Computed values

SnGe₄Si [P3m1, trigonal] / PBEsol / unit cell volume: 144.9 Å³ / number of atoms in the cell: 6
Cu2GeTeS2 [Imm2] / r2SCANh / volume of the unit cell (12 atoms): 250.2 Å³
Pt5ZnP [P4/mmm] / r²SCAN / volume of the conventional unit cell (7 atoms): 104.9 Å³
olivine-type ScLiSiO₄ / r²SCAN / unit cell volume (Z = 4): 298.8 Å³
B2 RuZr / PBE / cell volume (Z = 1): 34.93 Å³ / volume per atom: 17.46 Å³
AuBiPb₃S₅ [Cm, monoclinic] / rev-vdW-DF2 / volume of the conventional unit cell: 523.8 Å³ / number of atoms in the cell: 20
BaBe₂P₂O₈ [P3̄m1, trigonal] / r²SCAN / cell volume (13 atoms): 164.8 Å³
ordered Hg₀.₅Zn₀.₅Te [P4̄m2, tetragonal] / SevenNet-l3i5 (machine-learned potential) / unit cell volume: 132.1 Å³ / number of atoms in the cell: 4
ZnMg₃RbPAs₂ [Pmm2, orthorhombic] / PBEsol / volume of the conventional unit cell: 190.5 Å³ / number of atoms in the cell: 8 / volume per atom: 23.82 Å³
GaRu₄Y₄ [C2/m, monoclinic] / r²SCAN / volume of the unit cell: 384.0 Å³ / number of formula units Z: 2
WCaSrBaO₆ [F4̄3m, cubic] / LDA / unit cell volume: 554.5 Å³ / number of formula units Z: 4
ordered Ge₀.₅Si₃.₅C [R3m, rhombohedral] / r2SCAN+SOC / cell volume V (hexagonal axes, 30 atoms): 492.2 Å³ / volume per atom: 16.41 Å³
ordered GaP₀.₅Sb₀.₅ [R3m, rhombohedral] / PET-OMat-S (machine-learned potential) / conventional cell volume (hexagonal axes, 12 atoms): 304.2 Å³
V₂Se₃SH₂ [Pm, monoclinic] / r2SCAN+D3(BJ) / volume of the conventional unit cell (8 atoms): 115.7 Å³
fcc La [Fm-3m] / r²SCAN / unit-cell volume: 147.9 Å³ / number of atoms in the cell: 4
Sr2PdCuAs2 [P-6m2] / r²SCAN / volume of the conventional unit cell (6 atoms): 138.5 Å³
MgPb₂SSe₂ [Imm2, orthorhombic] / SevenNet-l3i5 (machine-learned potential) / unit-cell volume: 311.9 Å³ / number of atoms in the cell: 12
WC-type tantalum monocarbide / MACE-MPA-0 (machine-learned potential) / cell volume V: 23.20 Å³ / number of formula units Z: 1
GaIn₂As₃ [Cm, monoclinic] / r²SCAN / unit cell volume (Z = 2): 317.5 Å³ / volume per atom: 26.46 Å³
cesium orthoarsenate (Cs₃AsO₄) [Pnma, orthorhombic] / r²SCAN / unit cell volume (32 atoms): 753.3 Å³
Zn₈Pd₆MnTi [I4/mmm, tetragonal] / BEEF-vdW (remark: doubtful) / cell volume V (Z = 2): 478.2 Å³
HfSi [F-43m] / MS-PBEl / cell volume: 223.6 Å³ / number of atoms in the cell: 8 / volume per atom: 27.95 Å³
pyrite-type manganese ditelluride [Pa3̄, cubic] / vdW-DF3-opt2 / volume of the conventional unit cell (12 atoms): 274.7 Å³
Ac₃TlO₆ [Cmc2₁, orthorhombic] / r²SCAN / cell volume (Z = 4): 734.4 Å³
AlCuSTe [Cc, monoclinic] / r²SCAN / volume of the unit cell: 359.4 Å³ / number of atoms in the cell: 16
AlAuCuHf [F4̄3m, cubic] / r²SCAN / conventional cell volume: 261.1 Å³ / number of atoms in the cell: 16 / volume per atom: 16.32 Å³
Ti6Zn5Ga [Cmmm] / r²SCAN / unit cell volume: 366.5 Å³ / number of formula units Z: 2
ordered Hf₀.₇₅Ti₀.₂₅O₂ [P4̄m2, tetragonal] / MACE-MPA-0 (machine-learned potential) / unit cell volume (12 atoms): 132.0 Å³
germanium diphosphide (GeP₂) [Pa3̄, cubic] / LDA / volume of the conventional unit cell: 205.0 Å³ / number of atoms in the cell: 12
GaLi₃ [Fm3̄m, cubic] / r²SCAN / unit-cell volume: 254.7 Å³ / number of atoms in the cell: 16 / volume per atom: 15.92 Å³
Sc4In2O9 [P-3c1] / HSE06 / conventional cell volume (30 atoms): 360.0 Å³ / volume per atom: 12.00 Å³
Co2PtPd8 [C2/m] / MACE-MPA-0 (machine-learned potential) / unit-cell volume (22 atoms): 324.1 Å³ / volume per atom: 14.73 Å³